{"formula": "Rb4PbPa3O12", "sg": "Im-3m", "xc": "r2SCAN", "Pb 6s PDOS at EF (states/eV/Pb atom)": 0.002, "Pb 6p PDOS at EF (states/eV/Pb atom)": 0.024, "Pa 6d PDOS at EF (states/eV/Pa atom)": 0.014, "Pa 5f PDOS at EF (states/eV/Pa atom)": 0.31, "O 2p PDOS at EF (states/eV/O atom)": 0.69}
{"formula": "LaIrSi₂", "sg": "#63", "xc": "r2SCAN", "La 5d PDOS at EF (states/eV/La atom)": 0.57, "La 4f PDOS at EF (states/eV/La atom)": 0.079, "Ir 5d PDOS at EF (states/eV/Ir atom)": 0.38, "Si 3p PDOS at EF (states/eV/Si atom)": 0.29}
{"formula": "Sc₂MgIr", "sg": "#123", "xc": "r2SCAN", "Sc 3d PDOS at EF (states/eV/Sc atom)": 0.62, "Ir 5d PDOS at EF (states/eV/Ir atom)": 0.71}
{"formula": "Li₂Ca₂Ta₃O₁₀", "sg": "#139", "xc": "r2SCAN", "Ca 3d PDOS at EF (states/eV/Ca atom)": 0.056, "Ta 5d PDOS at EF (states/eV/Ta atom)": 0.68, "O 2p PDOS at EF (states/eV/O atom)": 0.037}
{"formula": "LaPd₂As₂", "sg": "#129", "xc": "r2SCAN", "La 5d PDOS at EF (states/eV/La atom)": 0.30, "La 4f PDOS at EF (states/eV/La atom)": 0.084, "Pd 4d PDOS at EF (states/eV/Pd atom)": 0.24, "As 4s PDOS at EF (states/eV/As atom)": 0.025, "As 4p PDOS at EF (states/eV/As atom)": 0.30}
{"formula": "Ta2RhSi2", "sg": "C2/m", "xc": "r2SCAN", "Ta 5d PDOS at EF (states/eV/Ta atom)": 0.50, "Rh 4d PDOS at EF (states/eV/Rh atom)": 0.30, "Si 3p PDOS at EF (states/eV/Si atom)": 0.072}
{"formula": "ZrCoP", "sg": "Pnma", "xc": "r2SCAN", "Zr 4d PDOS at EF (states/eV/Zr atom)": 0.12, "Co 3d PDOS at EF (states/eV/Co atom)": 0.26, "P 3p PDOS at EF (states/eV/P atom)": 0.030}
{"formula": "Ca₂Ni₃ZnGe₄", "sg": "#115", "xc": "r2SCAN", "Ca 3d PDOS at EF (states/eV/Ca atom)": 0.31, "Ni 3d PDOS at EF (states/eV/Ni atom)": 0.52, "Zn 3d PDOS at EF (states/eV/Zn atom)": 0.019, "Ge 4s PDOS at EF (states/eV/Ge atom)": 0.030, "Ge 4p PDOS at EF (states/eV/Ge atom)": 0.41}
{"formula": "Pd₄Cu₂Au₃", "sg": "#12", "xc": "r2SCAN", "Pd 4d PDOS at EF (states/eV/Pd atom)": 0.54, "Cu 3d PDOS at EF (states/eV/Cu atom)": 0.10, "Au 5d PDOS at EF (states/eV/Au atom)": 0.095}
{"formula": "Sc₆Ni₅Ir", "sg": "#65", "xc": "r2SCAN", "Sc 3d PDOS at EF (states/eV/Sc atom)": 0.48, "Ni 3d PDOS at EF (states/eV/Ni atom)": 0.50, "Ir 5d PDOS at EF (states/eV/Ir atom)": 0.34}
{"formula": "TaMnCoIr", "sg": "#47", "xc": "r2SCAN", "Ta 5d PDOS at EF (states/eV/Ta atom)": 0.71, "Mn 3d PDOS at EF (states/eV/Mn atom)": 0.25, "Co 3d PDOS at EF (states/eV/Co atom)": 0.18, "Ir 5d PDOS at EF (states/eV/Ir atom)": 0.29}
{"formula": "LaMgZnGe₂", "sg": "#119", "xc": "r2SCAN", "La 5d PDOS at EF (states/eV/La atom)": 0.77, "La 4f PDOS at EF (states/eV/La atom)": 0.12, "Zn 3d PDOS at EF (states/eV/Zn atom)": 0.014, "Ge 4s PDOS at EF (states/eV/Ge atom)": 0.055, "Ge 4p PDOS at EF (states/eV/Ge atom)": 0.36}
{"formula": "Ba₄Mg₃Ga₂", "sg": "#12", "xc": "r2SCAN", "Ba 5d PDOS at EF (states/eV/Ba atom)": 0.84, "Ga 4s PDOS at EF (states/eV/Ga atom)": 0.025, "Ga 4p PDOS at EF (states/eV/Ga atom)": 0.64}
{"formula": "Y₈SiSe₃S₄", "sg": "#166", "xc": "r2SCAN", "Y 4d PDOS at EF (states/eV/Y atom)": 0.64, "Si 3p PDOS at EF (states/eV/Si atom)": 0.12, "Se 4p PDOS at EF (states/eV/Se atom)": 0.080, "S 3p PDOS at EF (states/eV/S atom)": 0.059}
{"formula": "Y₇Ag₃", "sg": "#186", "xc": "r2SCAN", "Y 4d PDOS at EF (states/eV/Y atom)": 0.98, "Ag 4d PDOS at EF (states/eV/Ag atom)": 0.035}
{"formula": "NiCu", "sg": "#62", "xc": "r2SCAN", "Ni 3d PDOS at EF (states/eV/Ni atom)": 1.20, "Cu 3d PDOS at EF (states/eV/Cu atom)": 0.16}
{"formula": "YPt6Sb", "sg": "P4/mmm", "xc": "r2SCAN", "Y 4d PDOS at EF (states/eV/Y atom)": 0.063, "Pt 5d PDOS at EF (states/eV/Pt atom)": 0.40, "Sb 5s PDOS at EF (states/eV/Sb atom)": 0.007, "Sb 5p PDOS at EF (states/eV/Sb atom)": 0.23}